Simulation summary

GdYI₆ (C2) by r²SCAN+rVV10 => mean Bader basin volume (Gd) 18.1 Å³, mean Bader basin volume (Y) 15.8 Å³, mean Bader basin volume (I) 51.0 Å³
β-Al1.5In0.5O3/β-Al0.75In0.25GaO3 on β-Ga2O3(010) by a dielectric-dependent hybrid+SOC => electron barrier from the first layer into the second -0.275 eV, calculated first layer's gap 6.079 eV, calculated second layer's gap 5.541 eV
MgCu₉In₂ (R3̄m) by r2SCAN => interband ε2 (3 eV) 8.5, interband ε2 (5 eV) 5.1
Ba₃MgGeN₄ (Pnna), at a temperature of 600 K by r2SCAN => cubic forces at classical thermal displacements percent of harmonic 24, four phonon percent of heat carrying phonons scattering 10, tunnelling percent of conductivity 31
ordered Cd₀.₂Zn₀.₈Se (R3m), conduction electrons by r²SCAN+SOC => Seebeck coefficient at 300 K (doping 1e+18 per cm³) -226 μV/K, Seebeck coefficient at 300 K (doping 1e+19 per cm³) -78 μV/K, Seebeck coefficient at 300 K (doping 1e+20 per cm³) -22 μV/K
Th2CoAu (P21/m) by r2SCAN => plasma frequency 3.86 eV, rms Fermi velocity 4.44 ×10⁵ m/s, resistivity times mean free path 15.7 ×10⁻¹⁶ Ω m², lowest plasma frequency 3.56 eV, highest plasma frequency 4.09 eV, resistivity times mean free path along best axis 14.3 ×10⁻¹⁶ Ω m²
ordered Ga₀.₇₅Al₀.₂₅P (P4̄3m), (1 0 0) surface, terminated by half a plane of Ga over 2 P by r2SCAN => surface energy 1.24 J/m²
Sr₂AlSnS₅ (Cmc2₁) by r2SCAN => plasma frequency 1.71 eV, rms Fermi velocity 2.94 ×10⁵ m/s, resistivity times mean free path 53.0 ×10⁻¹⁶ Ω m², lowest plasma frequency 1.35 eV, highest plasma frequency 2.13 eV, resistivity times mean free path along best axis 34.6 ×10⁻¹⁶ Ω m²
CaPt₇Sb₂P₂ (I4/mmm) by r2SCAN => bulk modulus 143 GPa
ordered In₀.₅Ga₀.₅N (Pmc2₁), at a temperature of 300 K by r2SCAN => median free path (heat carriers) 270 nm, median speed (heat carriers) 3.1 km/s, median lifetime (heat carriers) 85 ps
Pd₂Ag₆Au (P4₂/mnm) by r2SCAN => interband ε2 (3 eV) 7.3, interband ε2 (5 eV) 4.1
Cu₃NbO₄ (I4̄2m), holes by HSE06+SOC => Seebeck coefficient at 300 K (doping 1e+18 per cm³) 747 μV/K, Seebeck coefficient at 300 K (doping 1e+19 per cm³) 549 μV/K, Seebeck coefficient at 300 K (doping 1e+20 per cm³) 352 μV/K, Seebeck coefficient at 300 K (doping 1e+21 per cm³) 163 μV/K
C₆H₆CdINO₃ (P1̄), conduction electrons by r²SCAN+SOC (remark: The electrons are so heavy that they may hop rather than move in bands, which the calculation assumes) => Seebeck coefficient at 600 K (doping 1e+18 per cm³) -730 μV/K, Seebeck coefficient at 600 K (doping 1e+19 per cm³) -531 μV/K, Seebeck coefficient at 600 K (doping 1e+20 per cm³) -332 μV/K, Seebeck coefficient at 600 K (doping 1e+21 per cm³) -127 μV/K
Cd₂AuPuO₆ (C2/m) by r2SCAN => magnetisation 0.24 T
Pm-3m Ni3Si(110) on Ia-3 Sc2O3(110) by r²SCAN+rVV10 with HSE06 band edges (remark: this method failed a lab check: a barrier's change between two metals on one substrate) => electron barrier 2.15 eV, hole barrier 3.54 eV
Y₂RuPd (P4/mmm) by r2SCAN => width of hyperbolic range 0.00 eV, mean interband ε2 from 800 to 2500 nm 42
ZrAgSn₂ (P4/nmm) by r2SCAN => superconducting gap 0.078 meV, London penetration depth 58 nm, coherence length 1000 nm, Sommerfeld coefficient with phonon enhancement 6.6 mJ/(K² mol of formula units), states of both spins at Fermi level 0.48 per eV per atom, plasma energy 4.1 eV
CeEuCo₄Si₄ (P4/mmm) by r2SCAN => quadrupole coupling size (Co) 20.1 MHz, highest NQR line (Co) 4.28 MHz
TeO₂ (tellurium(IV) oxide) (Fdd2), Sn on the Te site by r²SCAN with HSE06 band edges (remark: further charges may be stable) => emission width at 300 K (hole capture at charge -1) 0.67 eV
Na₂BaZnSb₂ (Pmc2₁) by r²SCAN+rVV10 => volume 29.4 Å³ per atom
Cs₂ReF₇ (C2/c) by r2SCAN => site moments (Re) 0.98 μB
BaOs₂B₂ (I4/mmm) by r2SCAN => bulk modulus 101 GPa
Ba₃Zn₂Ge₂ (C2/m) by r2SCAN => colour CIELAB (L*) 72, colour CIELAB (a*) -2, colour CIELAB (b*) 4, colour CIELAB (C*) 4
Bi₄InS₇ (Cm) by r²SCAN+rVV10 => mean Bader charge (Bi) 1.30 e, mean Bader charge (In) 1.35 e, mean Bader charge (S) -0.93 e
La₃Bi₂Se (Immm) by r²SCAN+rVV10 => width of hyperbolic range 0.00 eV, mean interband ε2 from 800 to 2500 nm 1.9
Sr2BiNiO6 (I4/m) by r²SCAN+U => electrons per atom (filled shells, Bi 6s) 1.0, band centre from the valence band top (filled shells, Bi 6s) -9.40 eV, electrons per atom (filled shells, Bi 6p) 1.1, band centre from the valence band top (filled shells, Bi 6p) -4.57 eV, electrons per atom (filled shells, Ni 3d) 8.0, band centre from the valence band top (filled shells, Ni 3d) -3.65 eV
Ca₃Al₂TiO₈ (P2₁) by r2SCAN => electron mass (along b) 1.3 m_e, electron mass (along a) 1.5 m_e
Hf₃Cu₄Ga₄ (Immm) by r2SCAN => plasma frequency 3.51 eV, rms Fermi velocity 4.99 ×10⁵ m/s, resistivity times mean free path 21.2 ×10⁻¹⁶ Ω m², lowest plasma frequency 3.21 eV, highest plasma frequency 4.02 eV, resistivity times mean free path along best axis 17.9 ×10⁻¹⁶ Ω m²
CaGe(BO₃)₂ (R3̄), H at an interstitial site by r²SCAN with HSE06 band edges => transition level above valence band (+1/-1) 4.29 eV, transition level below conduction band (+1/-1) 2.41 eV
fergusonite neodymium orthoniobate by r2SCAN => rms displacement at 298 K (Nd, a) 0.072 Å, rms displacement at 298 K (Nd, b) 0.064 Å, rms displacement at 298 K (Nd, c) 0.073 Å, rms displacement at 298 K (Nb, a) 0.072 Å, rms displacement at 298 K (Nb, b) 0.074 Å, rms displacement at 298 K (Nb, c) 0.065 Å
La₂Mg₃Ag₂ (C2/m) by r2SCAN => resistivity times mean free path along worst axis 32.6 ×10⁻¹⁶ Ω m², spin polarisation of current 8 %
Zn₃Al (Pmmm) by r2SCAN => elastic constant (C44) 4.0 GPa, elastic constant (C55) 53.3 GPa, elastic constant (C66) 1.5 GPa